Simulation summary

Task: estimate the GGA-PBEsol result for Fe4PtPdNi2 (Cmmm) (at 2.5 GPa).
Answer: first-shell Pt bond distance (max.) 2.605 Å and change in cell volume -1.125 %